Simulation summary

triclinic ordered Ba<sub>0.5</sub>Ca<sub>0.5</sub>SnCl<sub>4</sub> (P-1, #2) by r2SCAN+rVV10 → band centre from the valence band top (filled shells, Cl 3p) -2.24 eV
La3AuSnS7 (P63) by r²SCAN → band centre from the valence band top (filled shells, Sn 5s) -8.42 eV, electrons per atom (filled shells, Sn 5p) 2.0, electrons per atom (filled shells, S 3p) 4.7, band centre from the valence band top (filled shells, S 3p) -2.23 eV